Formula; Symmetry; Case; Functional; Result
orthorhombic CaSiSr; Pnma, no. 62; -; Boltzmann equation in the hybrid HSE06; "off-diagonal share of the lattice thermal conductivity at 300 K in an HSE06 BTE calculation 6.01 %; lattice thermal conductivity anisotropy ratio κ_max/κ_min at 300 K (BTE, HSE06) 1.08; lowest principal lattice thermal conductivity (LTC) at 300 K from an HSE06 phonon BTE calculation 2.31 W/m·K; mode-averaged phonon linewidth normalized by frequency at 300 K with the HSE06 hybrid functional 1.7 %; HSE06-BTE ⟨κl⟩ at 300 K 2.41 W/m·K"
cubic IrPtTiZn; F-43m, no. 216; -; r2SCAN meta-GGA; "N(EF) including spin-orbit coupling 0.73 per eV per atom; E_coh (SOC) 5.15 eV atom⁻¹"
monoclinic ClHORb2; P2_1/m, no. 11; -; r2SCAN meta-GGA; mean atomic volume 24.2 Å3/atom
Sc2AsSb; P4/mmm; (110) surface, 11.2 Å film; DFT (PBEsol); E_surf 0.62 J/m²
rhombohedral Co2O6SbSc; R3, no. 146; -; r²SCAN+U; "energy above the convex hull 6 meV per atom; volumetric mass density 5.68 g/cm3; E_form (SOC) -2.100 eV atom⁻¹"
O3-NaO2Rh; R-3m, no. 166; Rh interstitial; r²SCAN with HSE06 band edges; "zero-phonon line energy E_ZPL for capture of a hole by the defect with charge 0 1.85 eV; Franck-Condon shift dFC for capture of a hole by a center of charge 0 0.24 eV; average vibrational quantum for hole capture by a center of charge 0 38 meV; S (Huang–Rhys, lower bound) for h⁺ capture at q = 0 6.3; PL band maximum ħω_max for radiative capture of a VBM hole in charge state 0 1.61 eV"
CaCo3Ge2; P6/mmm; -; r2SCAN meta-GGA; "Co–Ge nearest-neighbor distance 2.39 Å; Ca–Ge nearest-neighbor distance 3.03 Å"
Ba3Te2O9; P63/mmc; -; r2SCAN meta-GGA; ΔHf -2.16 eV atom⁻¹
tetragonal O4TiZn2; -; Ti interstitial; r²SCAN, against HSE06's band edges; depth ΔE of the deepest defect level from the closer of Ec and Ev 1.26 eV
orthorhombic Cu4IrZn3; Immm, no. 71; -; r2SCAN meta-GGA; "lightness in the CIE L*a*b* color space 82; CIELAB a* (+ red, − green) -1; b* coordinate in CIELAB colour space 3; chroma in the CIE L*a*b* colour space 3"
rhombohedral DyO2Rb; R-3m, no. 166; -; DFT (PBEsol); calculated VBM–CBM gap 0.00 eV
orthorhombic MnMo3; Cmmm, no. 65; -; r²SCAN+SOC; "magnetocrystalline anisotropy energy per unit volume 0.52 MJ/m³; E_MCA 0.20 meV per magnetic atom"